Calculated properties

NbWMoSe6 [Cm], at 3 GPa by r2SCAN+D3(BJ) → unit cell dimension a 12.44 Å, b lattice parameter 3.332 Å, c 9.864 Å, ρ$_{calc}$ 7.926 g/cm³, mean nearest-neighbour distance 2.522 Å, minimum distance from Mo to its nearest neighbors 2.516 Å
CrIrPd$_2$ [P4/mmm, No. 123] by DFT (r2SCAN) → ρλ along the worst axis 7.35 ×10⁻¹⁶ Ω m²